Computed values

With HSE06+D3(BJ), we obtain for sulfur(VI) oxide (P21/c) (+2% [001] uniaxial strain) a calculated Eg of 7.54 eV. Calculations on ordered GeTe0.75Se0.25 (R3m) with r2SCAN+rVV10 yield a shear elastic modulus of 20 GPa and a Young's modulus E of 48 GPa. With r²SCAN, we obtain for YTi2N3 (I4/mmm) (+2% biaxial (001) strain at constant perpendicular cell length) a calculated Eg of 0.00 eV. Calculations on the tetragonal Ti5Si4 (100)/tetragonal magnesium fluoride (110) interface with r2SCAN+rVV10 with HSE06 band edges (remark: this method failed a lab check: a barrier's change between two metals on one substrate) yield a Schottky barrier Φn of 2.18 eV and a Schottky barrier Φp of 7.45 eV. With r2SCAN+rVV10, we obtain for hexagonal lead iodide (0001) [4H polytype]/hexagonal molybdenum ditelluride (0001) a work of separation W_sep of 0.205 J/m², a smallest cross-interface atomic separation of 3.88 Å and a dipole potential step across the interface of -0.0349 eV. With r²SCAN, we obtain for Rb3BiO3 (P213) a bulk modulus of 19 GPa. Calculations on the F(O)–V(Ti) pair in anatase (titanium(IV) oxide) with r²SCAN yield a complex binding energy for (F(O)-V(Ti))[-3] formed from F(O)[+1] + V(Ti)[-4] (energy released on pairing) of 0.77 eV. With r²SCAN, we obtain for Mg17In12 (I-43m) a bulk modulus of 45 GPa. Calculations on FeNi3Pt4 (I4/mmm) with r²SCAN yield a net magnetic moment μ of 0.97 μ_B/atom. Calculations on Ti3Se7 (P-1) with r2SCAN+rVV10 yield a volume per atom of 22.1 A^3/atom. Calculations on V3MnIr4 (Cmmm) with r²SCAN (remark: metallic, and in good metals electrons carry most of the heat) yield a Pugh ratio (K/G) of 2.03, a longitudinal sound velocity of 5.35 km s⁻¹, a transverse sound velocity of 2.92 km s⁻¹, an average sound speed v_avg of 3.25 km s⁻¹, a characteristic Debye temperature Θ of 404 K and a minimal lattice thermal conductivity (k_min) of 1.1 W m⁻¹ K⁻¹. With r2SCAN+rVV10, we obtain for WMoSe2S2 (P-3m1) a bulk modulus of 55 GPa.